PBEsol+DMFT predicts that Ti2WP2 in P4/mbm has a Sommerfeld coefficient of 7.730 mJ/(mol K²).
r2SCAN+rVV10 gives Pd2PtBi4 in C2/m an energy above the ground-state hull of 46 meV atom⁻¹, a crystal binding energy relative to isolated atoms of 3.85 eV atom⁻¹, a total DOS at the Fermi energy of 0.42 per eV per atom, an unrenormalised electronic heat capacity coefficient of 6.86 mJ/(mol K²), a mass per unit volume of 12.19 g cm⁻³ and a SOC-corrected formation energy of -0.177 eV atom⁻¹.
r2SCAN gives Mg2Pd3In5 in Cmc21 an energy above the ground-state hull of 64 meV atom⁻¹, a crystal binding energy relative to isolated atoms of 3.20 eV atom⁻¹, a total DOS at the Fermi energy of 0.36 per eV per atom, an unrenormalised electronic heat capacity coefficient of 8.4 mJ/(mol K²) and a mass per unit volume of 7.70 g cm⁻³.
r2SCAN gives Cu10LaSr in #47 an energy above the ground-state hull of 1 meV atom⁻¹, a crystal binding energy relative to isolated atoms of 3.82 eV atom⁻¹, a total DOS at the Fermi energy of 0.47 per eV per atom, an unrenormalised electronic heat capacity coefficient of 13.3 mJ/(mol K²) and a mass per unit volume of 7.66 g cm⁻³.
r2SCAN+rVV10 predicts that GaGeS in #166 has a vibrational entropy at 50 K of 10.5 J/(mol K), a vibrational entropy at 100 K of 30.0 J/(mol K), a vibrational entropy at 200 K of 65.4 J/(mol K), a vibrational entropy at 298 K of 91.2 J/(mol K), a vibrational entropy at 600 K of 141.0 J/(mol K) and a vibrational entropy at 1000 K of 178.5 J/(mol K).
r2SCAN+U predicts that Na3Ni2PtO6 in C2/m has an energy above the ground-state hull of 0.0 meV atom⁻¹, a total DOS at the Fermi energy of 0.55 per eV per atom, an unrenormalised electronic heat capacity coefficient of 15.6 mJ/(mol K²), a mass per unit volume of 6.29 g cm⁻³ and a SOC-corrected formation energy of -1.392 eV atom⁻¹.
r2SCAN gives MoRhV2 in #123 an energy above the ground-state hull of 46 meV atom⁻¹, a crystal binding energy relative to isolated atoms of 5.36 eV atom⁻¹, a total DOS at the Fermi energy of 0.91 per eV per atom, an unrenormalised electronic heat capacity coefficient of 8.56 mJ/(mol K²) and a mass per unit volume of 8.94 g cm⁻³.
r2SCAN gives Cu2Sc2Zn3 in #12 an energy above the ground-state hull of 18 meV atom⁻¹, a crystal binding energy relative to isolated atoms of 3.21 eV atom⁻¹, a total DOS at the Fermi energy of 0.54 per eV per atom, an unrenormalised electronic heat capacity coefficient of 8.96 mJ/(mol K²) and a mass per unit volume of 6.24 g cm⁻³.
r2SCAN+rVV10 predicts that MnTe4Zn3 in #215 has a CV at 50 K of 84.0 J/(mol K), a CV at 100 K of 148.0 J/(mol K), a CV at 200 K of 184.0 J/(mol K), a CV at 298 K of 192.0 J/(mol K), a CV at 600 K of 197.6 J/(mol K) and a CV at 1000 K of 199.2 J/(mol K).
r2SCAN gives Y6PtAs2S3 in C2/m an energy above the ground-state hull of 41 meV atom⁻¹, a crystal binding energy relative to isolated atoms of 5.70 eV atom⁻¹, a total DOS at the Fermi energy of 0.50 per eV per atom, an unrenormalised electronic heat capacity coefficient of 14.2 mJ/(mol K²), a mass per unit volume of 5.86 g cm⁻³ and a SOC-corrected formation energy of -1.944 eV atom⁻¹.
r2SCAN predicts that ScY5Zn4 in #47 has an energy above the ground-state hull of 29 meV atom⁻¹, a crystal binding energy relative to isolated atoms of 3.35 eV atom⁻¹, a total DOS at the Fermi energy of 0.83 per eV per atom, an unrenormalised electronic heat capacity coefficient of 19.6 mJ/(mol K²) and a mass per unit volume of 5.18 g cm⁻³.
r2SCAN, quasi-harmonic to first order, at constant pressure, with the electrons' part, if any predicts that AsSc3Te2 in #12 has a constant-pressure heat capacity Cp at 300 K computed with the r2SCAN functional of 147.0 J/(mol K).
PBEsol+DMFT predicts that FeB-type BMn in #62 (biaxially strained by +1.5% in the (010) plane) has a Sommerfeld coefficient of 19.424 mJ/(mol K²). Measurements on unstrained BMn (Pnma) find a Sommerfeld coefficient of 5.48 mJ/(mol K²).
r2SCAN predicts that Al3InLa2Zn4 in #115 has an energy above the ground-state hull of 29 meV atom⁻¹, a crystal binding energy relative to isolated atoms of 3.17 eV atom⁻¹, a total DOS at the Fermi energy of 0.29 per eV per atom, an unrenormalised electronic heat capacity coefficient of 6.9 mJ/(mol K²) and a mass per unit volume of 5.93 g cm⁻³.
r2SCAN predicts that AlIn5Sc6 in #65 has an energy above the ground-state hull of 7 meV atom⁻¹, a crystal binding energy relative to isolated atoms of 3.85 eV atom⁻¹, a total DOS at the Fermi energy of 0.55 per eV per atom, an unrenormalised electronic heat capacity coefficient of 15.5 mJ/(mol K²) and a mass per unit volume of 5.53 g cm⁻³.
PBEsol+DMFT gives a (10-10)-oriented surface of AlAuHfNi in #164 (3.7 Å thin film) a Sommerfeld coefficient of 6.484 mJ/(mol K²).
PBEsol+DMFT predicts that PtSe4Ti in #10 (cell parameters taken from TiPtS4) has a Sommerfeld coefficient of 2.028 mJ/(mol K²).
r2SCAN predicts that MnPd3Sn in #15 has an energy above the ground-state hull of 31 meV atom⁻¹, a crystal binding energy relative to isolated atoms of 4.26 eV atom⁻¹, a total DOS at the Fermi energy of 0.35 per eV per atom, an unrenormalised electronic heat capacity coefficient of 4.15 mJ/(mol K²), a mass per unit volume of 10.23 g cm⁻³ and a SOC-corrected formation energy of -0.498 eV atom⁻¹.
PBEsol+DMFT predicts that CrMoN4V2 in #164 (biaxially strained by +2% in the (0001) plane) has a Sommerfeld coefficient of 12.296 mJ/(mol K²).
r2SCAN gives Fe4ZnN in C2/c an energy above the ground-state hull of 80 meV atom⁻¹, a crystal binding energy relative to isolated atoms of 4.15 eV atom⁻¹, a total DOS at the Fermi energy of 0.55 per eV per atom, an unrenormalised electronic heat capacity coefficient of 7.80 mJ/(mol K²) and a mass per unit volume of 7.51 g cm⁻³.
r2SCAN+U+rVV10 predicts that Rb4Cu3PuCl12 in Fmmm has an energy above the ground-state hull of 41 meV atom⁻¹, a total DOS at the Fermi energy of 0.07 per eV per atom, an unrenormalised electronic heat capacity coefficient of 3.4 mJ/(mol K²), a mass per unit volume of 3.95 g cm⁻³ and a SOC-corrected formation energy of -1.686 eV atom⁻¹.
r2SCAN predicts that FeLaSi in #129 has a CV at 50 K of 22.8 J/(mol K), a CV at 100 K of 45.3 J/(mol K), a CV at 200 K of 63.9 J/(mol K), a CV at 298 K of 69.3 J/(mol K), a CV at 600 K of 73.5 J/(mol K) and a CV at 1000 K of 74.4 J/(mol K).
PET-MAD, harmonic, on a structure that the potential relaxed and DFT didn't gives BiSe5Sr2Y in #12 an upper-to-lower edge frequency ratio of the lowest phonon band gap (machine-learning potential, 1 if no gap) of 1, a vibrational zero-point energy calculated with a machine learning force field of 21.5 meV atom⁻¹ and a MLIP vibrational entropy S_vib at 298 K of 378.9 J/(mol K).
r2SCAN predicts that AuCTa2 in #166 has an energy above the ground-state hull of 40 meV atom⁻¹, a crystal binding energy relative to isolated atoms of 7.22 eV atom⁻¹, a total DOS at the Fermi energy of 0.48 per eV per atom, an unrenormalised electronic heat capacity coefficient of 4.52 mJ/(mol K²), a mass per unit volume of 16.06 g cm⁻³ and a SOC-corrected formation energy of -0.499 eV atom⁻¹.
r2SCAN gives CrH2 in #139 a CV at 50 K of 4.2 J/(mol K), a CV at 100 K of 14.1 J/(mol K), a CV at 200 K of 23.4 J/(mol K), a CV at 298 K of 32.1 J/(mol K), a CV at 600 K of 54.9 J/(mol K) and a CV at 1000 K of 66.3 J/(mol K).
PBEsol+DMFT gives Al3Nb2Pt in #166 a Sommerfeld coefficient of 6.780 mJ/(mol K²).
PBEsol+DMFT predicts that FeP2SrV in #119 has a Sommerfeld coefficient of 24.225 mJ/(mol K²).
PBEsol+DMFT predicts that a (11-20)-oriented surface of Ni3Pt in #166 (3.9 Å thin film) has a Sommerfeld coefficient of 108.80 mJ/(mol K²).
r2SCAN, harmonic, at constant volume gives MoP2Tc in #187 a r2SCAN harmonic phonon heat capacity at 298 K of 84.4 J/(mol K).
PET-MAD, harmonic, on a structure that the potential relaxed and DFT didn't gives WSi3 in Pmma an upper-to-lower edge frequency ratio of the lowest phonon band gap (machine-learning potential, 1 if no gap) of 1, a vibrational zero-point energy calculated with a machine learning force field of 54.5 meV atom⁻¹ and a MLIP vibrational entropy S_vib at 298 K of 83.6 J/(mol K).
r2SCAN gives GeMn2Zn6 in #12 an energy above the ground-state hull of 55 meV atom⁻¹, a crystal binding energy relative to isolated atoms of 2.16 eV atom⁻¹, a total DOS at the Fermi energy of 0.30 per eV per atom, an unrenormalised electronic heat capacity coefficient of 6.39 mJ/(mol K²) and a mass per unit volume of 7.42 g cm⁻³.
r2SCAN gives Li3NaPa2S6 in #12 a crystal binding energy relative to isolated atoms of 4.71 eV atom⁻¹, a total DOS at the Fermi energy of 0.18 per eV per atom, an unrenormalised electronic heat capacity coefficient of 5.2 mJ/(mol K²), a mass per unit volume of 4.66 g cm⁻³ and a SOC-corrected formation energy of -1.694 eV atom⁻¹.